Calculated properties

BEEF-vdW predicts that TiZrHfTe<sub>6</sub> (No. 149) has an atomic volume of 31.0 Å^3/atom. r²SCAN gives ScMnCuSi2 (I-4m2) an atomic volume of 15.1 Å^3/atom.